DFT results

With r2SCAN, we obtain for ordered Hf0.5Zr0.5O2 (P-4m2, No. 115) a highest lattice vibrational frequency of 735 cm^-1, an ω_LO,max at Γ of 735 cm^-1, a mean phonon frequency of 363 cm^-1, a Debye temperature θ_D from the average phonon frequency of 696 K, a largest phonon band gap of 0 cm^-1 and an energy of zero-point lattice vibrations of 67.4 meV/atom.
With r2SCAN, we obtain for RbFe2S3 (Cmcm, No. 63) a highest lattice vibrational frequency of 415 cm^-1, an ω_LO,max at Γ of 413 cm^-1, a mean phonon frequency of 197 cm^-1, a Debye temperature θ_D from the average phonon frequency of 378 K, a largest phonon band gap of 75 cm^-1 and an energy of zero-point lattice vibrations of 36.7 meV/atom.
With r2SCAN, we obtain for spinel MgGa2O4 (Fd-3m, No. 227) a highest lattice vibrational frequency of 723 cm^-1, an ω_LO,max at Γ of 709 cm^-1, a mean phonon frequency of 392 cm^-1, a Debye temperature θ_D from the average phonon frequency of 752 K, a largest phonon band gap of 11 cm^-1 and an energy of zero-point lattice vibrations of 72.9 meV/atom.
Calculations on Ag2CrSe2F (Pmmn, No. 59) with r2SCAN (remark: has imaginary modes; may be too low, without LO-TO splitting) yield a highest lattice vibrational frequency of 271 cm^-1.
Calculations on SrAg2GeSe2S2 (C2, No. 5) with r2SCAN yield a highest lattice vibrational frequency of 401 cm^-1, an ω_LO,max at Γ of 401 cm^-1, a mean phonon frequency of 144 cm^-1, a Debye temperature θ_D from the average phonon frequency of 277 K, a largest phonon band gap of 72 cm^-1 and an energy of zero-point lattice vibrations of 26.8 meV/atom.
Calculations on Li(O2)4 (P2/m) with r²SCAN+rVV10 (remark: may be too low, without LO-TO splitting) yield a highest lattice vibrational frequency of 1578 cm^-1.
With r2SCAN, we obtain for Ga2S3 (Imm2, No. 44) a highest lattice vibrational frequency of 442 cm^-1, an ω_LO,max at Γ of 442 cm^-1, a mean phonon frequency of 230 cm^-1, a Debye temperature θ_D from the average phonon frequency of 441 K, a largest phonon band gap of 40 cm^-1 and an energy of zero-point lattice vibrations of 42.7 meV/atom. In the lab, Ga2S3 (γ, F-43m) shows a zone-centre LO phonon of 10.8 THz, or 360 cm⁻¹ (298 K, infrared reflectivity).
With r²SCAN+U, we obtain for ErMnO3 (Pnma, No. 62) a highest lattice vibrational frequency of 670 cm^-1, an ω_LO,max at Γ of 670 cm^-1, a mean phonon frequency of 339 cm^-1, a Debye temperature θ_D from the average phonon frequency of 651 K, a largest phonon band gap of 0 cm^-1 and an energy of zero-point lattice vibrations of 63.1 meV/atom.
With r²SCAN+U, we obtain for SrFeAlO4 (I-4, No. 82) a highest lattice vibrational frequency of 842 cm^-1, an ω_LO,max at Γ of 842 cm^-1, a mean phonon frequency of 371 cm^-1, a Debye temperature θ_D from the average phonon frequency of 712 K, a largest phonon band gap of 110 cm^-1 and an energy of zero-point lattice vibrations of 69.0 meV/atom.
Calculations on CaFeF4 (C2/c, No. 15) with r²SCAN+U yield a highest lattice vibrational frequency of 523 cm^-1, an ω_LO,max at Γ of 523 cm^-1, a mean phonon frequency of 254 cm^-1, a Debye temperature θ_D from the average phonon frequency of 487 K, a largest phonon band gap of 0 cm^-1 and an energy of zero-point lattice vibrations of 47.2 meV/atom.
Calculations on CoSO4·H2O (C2/c, No. 15) with r²SCAN+U yield a highest lattice vibrational frequency of 3450 cm^-1, an ω_LO,max at Γ of 3448 cm^-1, a mean phonon frequency of 756 cm^-1, a Debye temperature θ_D from the average phonon frequency of 1450 K, a largest phonon band gap of 1746 cm^-1 and an energy of zero-point lattice vibrations of 140.5 meV/atom.
Calculations on MgCu4In (F-43m) with r2SCAN yield a highest lattice vibrational frequency of 306 cm^-1, a mean phonon frequency of 157 cm^-1, a Debye temperature θ_D from the average phonon frequency of 300 K, a largest phonon band gap of 21 cm^-1, an energy of zero-point lattice vibrations of 29.1 meV/atom and a specific heat capacity at constant volume c_V (T = 298 K) of 0.361 J/g·K.